Calculated properties

We ran DFT-PBEsol on fluorite calcium fluoride and found that its ν_H is 0.293, its isotropic aggregate V_P is 6.648 km s⁻¹, its polycrystalline transverse sound velocity is 3.598 km s⁻¹ and its θ_D from the mean sound velocity is 504.4 K. Experiment gives it a Poisson's ratio of 0.28 (polycrystal, hot forged), a longitudinal speed of sound of 6.66 km/s (fluorite, polycrystal), a transverse speed of sound of 3.62 km/s (fluorite, isotropic polycrystal average) and a Debye temperature of 479 K (calorimetric, high-temperature value from specific heat).

We ran DFT (r2SCAN) on cesium hexafluorovanadate(V) (CsVF6) in R-3 and found that its formation enthalpy is -3.11 eV atom⁻¹.

When ordered Hg0.5Zn0.5S in P3m1 (at 3 GPa) is calculated with DFT (LDA), the direction-averaged hole mass m_h (harmonic mean) is 0.175 m_e.

When Ba1 S3 Ta1 in P6_3/mmc is calculated with DFT (r2SCAN), the minimum plasma frequency over polarization directions is 1.60 eV, the integrated solar absorptance A_sol of an optically flat surface is 70 %, the negative of the ratio of the real to the imaginary part of the permittivity at 633 nm is 0.00, the reflectivity at 633 nm is 25 % and the visible light transmission (VLT) at 10 nm film thickness is 57 %.

We ran DFT (r2SCAN) on ordered Ta0.5Nb0.5B2 in Cmcm and found that its formation enthalpy is -0.72 eV atom⁻¹.

We ran DFT (r2SCAN) on Ho1 Na1 O6 Ti2 in Pmc2_1 and found that its static dielectric constant ε_0 is 51.1.

We ran PBE+D3(BJ) on a 2D form of 1T-tin diselenide (5 layers) and found that its surface electron affinity (EA) is 5.29 eV. When SnSe2 (P-3m1) is measured, the surface electron affinity is 5.18 eV (n-type).

We ran HSE06@PBE on boron subphosphide (B6P) in R-3m (+2.4% biaxial strain in the (0001) plane) (remark: doubtful: the k-points may have missed a band edge, or a crossing of bands) and found that its computed E_gap is 3.33 eV. As measured, unstrained B6P (R-3m) has a band gap of 3.3 eV (300 K, indirect).